First-principles data

Ga4Sb3P (space group P-43m) by DFT-r2SCAN → mixing energy relative to GaP and GaSb in the F-43m structure 53.36 meV per atom